DFT results

Formula & Symmetry & Case & experiment & Theory & Remark & Result \\
\hline
SiSe2 & Ibam & - & density 3.65 g/cm³; SiSe2 (phase not stated): cohesive energy 3.61 eV per atom (heats of formation) & r²SCAN & - & density 3.37 g/cm³; energy above competing phases 9 meV/atom; cohesive energy 3.76 eV/atom \\
hexagonal Ca3As2P & P-62m, #189 & - & - & r²SCAN & - & density 3.26 g/cm³; energy above competing phases -1 meV/atom; cohesive energy 3.85 eV/atom \\
orthorhombic AlMn4Ti4 & Pmma, #51 & - & - & r²SCAN & - & density 5.70 g/cm³; cohesive energy 4.11 eV/atom; states at Fermi level 0.71 per eV per atom \\
amorphous In0.32Zn0.3Zr0.23Hf0.15Ox & - & - & - & r²SCAN+rVV10 & a learned potential made the glass & density 6.72 g/cm³ \\
cubic SmRb3Sb2 & Ia-3, #206 & - & - & r²SCAN+rVV10 & - & density 4.16 g/cm³; energy above competing phases 68 meV/atom \\
2H-WSe2 & P63/mmc, #194 & - & density 9.2 g/cm³, cohesive energy 5.13 eV per atom (heats of formation) & r²SCAN+rVV10 & - & density 9.15 g/cm³; energy above competing phases -614 meV/atom; cohesive energy 5.21 eV/atom \\
tetragonal NiO & I4/mmm, #139 & - & NiO (NaCl type, Fm-3m): density 6793 kg/m³ & r²SCAN & not the ground state & density 6.748 g/cm³; mean distance to the nearest neighbour 2.094 Å; lattice constant a 2.961 Å; lattice constant c 4.192 Å; mean distance from the Ni site to its 4 nearest neighbours 2.094 Å \\
tetragonal FeSbO4 & I41md, #109 & - & FeSbO4 (rutile, P42/mnm): density 6 g/cm³ (powder) & r²SCAN+U & - & density 6.03 g/cm³; energy above competing phases -80 meV/atom \\
amorphous Al-Si-B-O-N (cation ratio Al:Si:B = 77:12:11, N/(N+O) = 0.33) & - & - & - & r²SCAN+rVV10 & a learned potential made the glass & density 3.017 g/cm³; Young's modulus 168.149 GPa; mean coordination of the cations 4.169; mean bond length 1.787 Å; formation energy -2.446 eV/atom \\
tetragonal gamma-AlLiO2 & - & - & density 2.55 g/cm³ (γ) & r²SCAN & - & density 2.63 g/cm³; energy above competing phases 11 meV/atom; cohesive energy 5.67 eV/atom \\
monoclinic Hf5C4O & C2/m, #12 & - & - & r²SCAN & - & density 12.83 g/cm³; energy above competing phases 15 meV/atom; cohesive energy 7.98 eV/atom; states at Fermi level 0.22 per eV per atom \\
amorphous Si–Te–Se (16 at.% Si, 11 at.% Te and 73 at.% Se) & - & - & - & r²SCAN+rVV10 & a learned potential made the glass & density 4.08 g/cm³ \\
trigonal ordered GeS0.5Se0.5Te & P3m1, #156 & - & - & r²SCAN+D3(BJ) & - & density 5.767 g/cm³; mean distance to the nearest neighbour 2.627 Å; lattice constant a 3.650 Å; lattice constant c 25.53 Å; mean distance from the Ge site to its first shell of neighbours 2.632 Å \\
rhombohedral Au4Ag2MgLa & R-3m, #166 & - & - & r²SCAN & elastically unstable & density 11.9 g/cm³ \\
monoclinic Sn2Li2TlCsS4 & Cm, #8 & - & - & PBEsol & - & density 4.576 g/cm³; mean distance to the nearest neighbour 2.591 Å; lattice constant a 14.90 Å; lattice constant b 3.916 Å; lattice constant c 9.438 Å; β of the conventional cell 109.2 ° \\
amorphous Ge–Se (41 at.% Ge and 59 at.% Se) & - & - & - & r²SCAN+rVV10 & a learned potential made the glass & density 4.48 g/cm³ \\
hexagonal AlPtCr & P63/mmc, #194 & - & - & r²SCAN & - & density 10.31 g/cm³; energy above competing phases 6 meV/atom; cohesive energy 4.99 eV/atom; states at Fermi level 0.33 per eV per atom \\
amorphous Mo–Ni (65 at.% Mo and 35 at.% Ni) & - & - & - & r²SCAN & a learned potential made the glass & density 9.80 g/cm³ \\
monoclinic FeCoBa4N4 & P21/m, #11 & - & - & r²SCAN & - & density 5.29 g/cm³; energy above competing phases 38 meV/atom; cohesive energy 4.32 eV/atom \\
rock-salt ZrP & - & - & density 5.43 g/cm³ (α, X-ray) & r²SCAN & - & density 5.48 g/cm³; cohesive energy 6.05 eV/atom; states at Fermi level 0.454 per eV per atom \\
BaAu2Sn2 & I4/mmm & - & - & r²SCAN & - & density 9.52 g/cm³ \\
amorphous Co72Si18Ta10 & - & - & - & r²SCAN & a learned potential made the glass & density 9.41 g/cm³ \\
amorphous Ge–Si–Te (27 at.% Ge, 37 at.% Si and 36 at.% Te) & - & - & - & r²SCAN+rVV10 & a learned potential made the glass & density 4.49 g/cm³ \\
perovskite CsCaH3 & Pm-3m & - & - & r²SCAN+rVV10 & - & density 3.06 g/cm³; energy above competing phases 5 meV/atom; cohesive energy 2.54 eV/atom \\
hexagonal Zr2O & P63/mmc, #194 & - & - & r²SCAN & - & density 6.76 g/cm³; energy above competing phases 228 meV/atom; cohesive energy 6.50 eV/atom; states at Fermi level 0.38 per eV per atom \\
monoclinic Al2GaScO6 & Cm, #8 & - & - & r²SCAN & - & density 4.17 g/cm³; energy above competing phases 51 meV/atom; cohesive energy 6.20 eV/atom \\
hexagonal SnScTh & P63/mmc, #194 & - & - & r²SCAN & - & density 8.40 g/cm³; energy above competing phases 9 meV/atom; cohesive energy 4.98 eV/atom; states at Fermi level 1.02 per eV per atom \\
hexagonal Sm4BaSi3O12Se & P63, #173 & - & Sm4BaSi3O12Se (hexagonal, P63/m): density 6.287 g/cm³ (single crystal, 153 K, calculated from X-ray cell) & r²SCAN & - & density 6.18 g/cm³; energy above competing phases 41 meV/atom \\
triclinic HfSbPS6 & P-1, #2 & - & - & r²SCAN+rVV10 & - & density 4.05 g/cm³; energy above competing phases 49 meV/atom; cohesive energy 4.26 eV/atom \\
tetragonal Al3Ir4Fe & P4/mmm, #123 & - & - & r²SCAN & - & density 14 g/cm³ \\
tetragonal Ti3N3Te & P4/mmm, #123 & ISPIN = 1 & - & r²SCAN & - & density 5.81 g/cm³; cohesive energy 5.96 eV/atom; states at Fermi level 0.358 per eV per atom \\
hexagonal ScBr2I & P63/mmc, #194 & - & - & r²SCAN & - & density 4.189 g/cm³; mean distance to the nearest neighbour 2.953 Å; lattice constant a 3.708 Å; lattice constant c 22.08 Å; mean distance from the Sc site to its 6 nearest neighbours 2.702 Å \\